Computed values

1. Co₃Ta (P6₃/mmc), double counting: fixed, bands: r2scan, kelvin: 600: r²SCAN+DMFT at 600 K with a fixed double counting, paramagnetic, with an assumed rate for phonons (remark: with mostly assumed scattering) ρ_DMFT(600 K) 38 micro-ohm cm, thermoelectric power calculated within DMFT at 600 K 16 uV/K
2. Al₂GaFe₅ (I4/mmm): r²SCAN+DMFT at 600 K with a fixed double counting, paramagnetic, with an assumed rate for phonons ρ_DMFT(600 K) 121 micro-ohm cm, thermoelectric power calculated within DMFT at 600 K 21 uV/K
3. Fe₉Ti₂Y (P4/mbm), double counting: fixed, bands: r2scan, kelvin: 600: r²SCAN+DMFT at 600 K with a fixed double counting, paramagnetic, with an assumed rate for phonons ρ_DMFT(600 K) 103 micro-ohm cm, thermopower S (DMFT, PM phase, 600 K) 0.0 uV/K
4. GaCo₃ (P6₃/mmc): r²SCAN+DMFT at 600 K with a fixed double counting, paramagnetic, with an assumed rate for phonons (remark: with mostly assumed scattering) ρ_DMFT(600 K) 64.7 micro-ohm cm